We ran spin-polarised G0W0@r²SCAN+U (with PBEsol+U's spin-orbit coupling added) on LiNiMnO4 (Imma) (start: r²SCAN+U) and found that its G0W0 band gap with spin-orbit coupling (r2SCAN+U starting point) is 1.21 eV, its splitting between majority- and minority-spin conduction band minima (r²SCAN+U+G0W0, SOC included) is 1.08 eV and its onset of empty d states above the conduction band bottom in r2SCAN+U-based G0W0 with spin-orbit interaction is 0.00 eV.